MgHg2SSe2 in P3m1 / GGA-PBEsol / unit cell volume (6 atoms) 128.1 Å³
PbCu2O3 in P2/m / HSE / volume of the conventional unit cell 82.52 Å³ / number of formula units Z 1